First-principles data

We ran r²SCAN+rVV10 on I4/mmm TiAl₃(112) on F4̄3m SiC(110) (remark: this method failed a lab check: work of separation) and found that its work of separation is 2.94 J/m2.